Simulation summary

| crystal | symmetry | case | theory | result |
|---|---|---|---|---|
| Hg2Nb2O7 pyrochlore | - | - | r2SCAN | ρ_calc 8.06 g/cm³; energy relative to competing phases -11 meV atom⁻¹; E_coh 5.06 eV atom⁻¹ |
| tetragonal Y6AlSn | P4/mmm | - | r2SCAN | atomic volume 28 A^3/atom |
| orthorhombic copper(II) tantalate | Pmmm | temperature: 300 | Boltzmann equation in r2SCAN+U | mean phonon Γ/ω (r2SCAN+U, 300 K) 2.0 %; wave-like tunneling fraction of the lattice thermal conductivity at 300 K from the Boltzmann transport equation with r2SCAN+U 7.03 % |
| triclinic Sr2As6O11 | P1 | - | r2SCAN | effective hole mass along a direction tilted 23° from the normal to the b–c plane 2.4 m_e; effective hole mass at 7 degrees from the direction perpendicular to the a–c plane 3.1 m_e; hole effective mass along a direction 10° from [101] 6.9 m_e |